DFT results

- SrBiS2Cl [C2/m]: DFT-PBEsol lowest optical phonon at the zone centre (negative if imaginary) 17.76 cm⁻¹, mean electronic relative permittivity 5.736, long-wavelength refractive index (mean over directions) 2.395
- C19H15NO5 [P-1]: r²SCAN+rVV10 shifted to the HSE06 gap refractive index at 589 nm (at 40° from c) 1.66, refractive index at 589 nm (at 51° from a) 1.89, refractive index at 589 nm (at 42° from b) 2.00